Simulation summary

- CsLaCdTe3 [Cmcm]: HSE06+D3 computed bandgap 2.25 eV
- tetragonal ZnBeGe2N4 [I-4, tetragonal], Zn-on-Be antisite, host decomposition products as atomic reservoirs: r2SCAN with HSE06 band edges formation energy in the 0 charge state with the Fermi level at the valence band maximum 0.23 eV
- tetragonal Mg2TaCo5B2 [P4/mbm, tetragonal]: r²SCAN computed fundamental gap including spin–orbit effects 0.00 eV
- tetragonal CuFeO [P4/nmm, tetragonal]: r²SCAN mean Fe spin magnetic moment including the spin polarization it induces 4 Bohr magnetons
- rhombohedral CaNiBr6 [R-3, rhombohedral]: GGA-PBEsol m_e* 2.10 m_e
- orthorhombic BaSrMgAs2 [Cmc21, orthorhombic]: HSE06 with spin–orbit coupling intrinsic carrier concentration at 900 K 6.9e+15 cm^-3
- TlBF4 [Pnma], electrons: HSE06 with spin–orbit coupling maximum PF/τ at 600 K 23 ×10¹⁰ W/(m K² s), maximum PF/τ at 900 K 31 ×10¹⁰ W/(m K² s)
- CuNiSn4 [R-3m]: SevenNet-l3i5 (machine-learned potential) minimum optical phonon frequency ω_min at the Γ point (imaginary modes negative) 41.63 1/cm